DFT results

compound, symmetry, method, unit cell volume (Z = 4) [Å³]
Na2ZnGe, Cmcm, PET-MAD-S 1.6 (machine-learned potential), 365.7